First-principles data

| compound | symmetry | functional | result |
|---|---|---|---|
| HfTaSi4 | P21/m | DFT (PBEsol) | unit cell volume (12 atoms) 182.7 Å³; volume per atom 15.22 Å³ |
| AlIn2As2Sb | No. 44 | DFT (PBEsol) | cell volume (12 atoms) 340.7 Å³ |
| LaPdGa | Pnma | DFT (r2SCAN) | unit cell volume (12 atoms) 260.5 Å³ |
| MnNb2Ti | No. 139 | DFT (r2SCAN) | unit cell volume 251.8 Å³; number of atoms in the cell 16; volume per atom 15.74 Å³ |
| AlScLa2O6 | No. 148 | MACE-MPA-0+D3(BJ) (machine-learned potential) | cell volume V (hexagonal axes) 359.9 Å³; number of formula units Z 3 |
| GeScGa3Te7 | No. 156 | r²SCAN+rVV10 | unit cell volume 332.7 Å³; number of atoms in the cell 12 |
| K2SeO | No. 186 | DFT (PBEsol) | cell volume V (8 atoms) 199.5 Å³ |
| Al7N3Sb4 | No. 146 | DFT (r2SCAN) | cell volume V (hexagonal axes) 786.3 Å³; number of atoms in the cell 42; volume per atom 18.72 Å³ |
| CuSnO2 | P4mm | PBE+D3 | cell volume 63.13 Å³; number of formula units Z 1 |
| HgTl2GeTe4 | No. 121 | DFT (PBEsol) | cell volume (Z = 2) 483.1 Å³ |
| Mo2Zn3O9 | No. 11 | HSEsol | volume of the conventional unit cell (28 atoms) 406.6 Å³; volume per atom 14.52 Å³ |
| YLi2RbF6 | No. 13 | DFT (r2SCAN) | conventional cell volume 239.4 Å³; number of formula units Z 2 |
| ordered Ta0.5Nb0.5N | No. 174 | DFT (LDA) | unit cell volume (12 atoms) 132.6 Å³ |
| monoclinic YLiO2 | No. 14 | PET-OMat-S (machine-learned potential) | volume of the unit cell 210.5 Å³; number of formula units Z 4 |
| Rb | No. 229 | DFT (r2SCAN) | unit-cell volume (2 atoms) 190.0 Å³ |
| Sn8Tl8SbP7S32 | No. 1 | HSEsol | cell volume V 1398 Å³; number of atoms in the cell 56; volume per atom 24.96 Å³ |